First-principles data

With PBEsol, we obtain for B2 VRu (Pm-3m) a cell volume of 26.22 Å³ and a number of formula units Z of 1.

With MACE-MPA-0 (machine-learned potential), we obtain for Li2BaCaAs2 (P-3m1) a cell volume of 142.0 Å³ and a number of formula units Z of 1.

Calculations on B1-molybdenum mononitride (Fm-3m) with r²SCAN yield a cell volume of 81.01 Å³ and a number of formula units Z of 4.

Calculations on PbGe (Cm) with HSE06 yield a cell volume of 475.1 Å³, a number of formula units Z of 8 and a volume per atom of 29.69 Å³.

Calculations on LaPaS3 (Pnma) with r²SCAN yield a cell volume of 477.6 Å³ and a number of formula units Z of 4.

With PBEsol, we obtain for BaGa2SiSe6 (P1) a cell volume (Z = 1) of 257.8 Å³.

With r²SCAN, we obtain for TaCo2Ni (C2/m) a cell volume (24 atoms) of 285.6 Å³.

With HSE06+D3(BJ), we obtain for CeNI (P4/nmm) a cell volume of 136.6 Å³ and a number of atoms in the cell of 6.

With PBE, we obtain for KBi2 (Fd-3m) a cell volume of 890.2 Å³ and a number of atoms in the cell of 24.

Calculations on RbN3 (rubidium azide) (R-3m) with PBEsol+D3(BJ) yield a cell volume (hexagonal axes) of 263.9 Å³ and a number of formula units Z of 3.

Calculations on NaVO3 (sodium trioxovanadate(V)) (C2/c) with r²SCAN+rVV10 yield a cell volume of 459.2 Å³ and a number of atoms in the cell of 40.

Calculations on InB3N2P2 (Pmm2) with PET-OMAD-S+D3(BJ) (machine-learned potential) yield a cell volume (8 atoms) of 106.8 Å³.

With PBE, we obtain for HfZrNi6B (P4mm) a cell volume of 111.6 Å³, a number of formula units Z of 1 and a volume per atom of 12.40 Å³.

With PET-MAD-S 1.6 (machine-learned potential), we obtain for Zr3GeO8 (I-42m) a cell volume of 263.9 Å³ and a number of atoms in the cell of 24.

Calculations on Ta4GeP (P4/mcc) with r²SCAN yield a cell volume (Z = 2) of 192.8 Å³.

With PBEsol, we obtain for TiWAl6 (C2/m) a cell volume of 241.3 Å³ and a number of formula units Z of 2.

With HSE06, we obtain for MoIr (P4/mmm) a cell volume (Z = 1) of 29.02 Å³ and a volume per atom of 14.51 Å³.

With r²SCAN, we obtain for InGaSbAs (R3m) a cell volume (hexagonal axes) of 347.2 Å³ and a number of atoms in the cell of 12.

Calculations on ordered ZnS0.5Se0.5 (P-4m2) with r²SCAN yield a cell volume of 84.30 Å³, a number of atoms in the cell of 4 and a volume per atom of 21.07 Å³.

Calculations on LaInS2 (R-3m) with r²SCAN yield a cell volume (hexagonal axes, Z = 3) of 348.2 Å³.

With r²SCAN+U, we obtain for Ni2InGaO5 (P1) a cell volume of 393.1 Å³, a number of formula units Z of 4 and a volume per atom of 10.92 Å³.

Calculations on MgSnSSe (C2/m) with HSE06 yield a cell volume (Z = 4) of 364.3 Å³.

Calculations on Fe2TiO4 (Imma) with r²SCAN+rVV10 yield a cell volume of 300.4 Å³ and a number of formula units Z of 4.

Calculations on ordered Cd0.5Zn0.5S2 (P2_1/c) with r²SCAN yield a cell volume (12 atoms) of 231.8 Å³.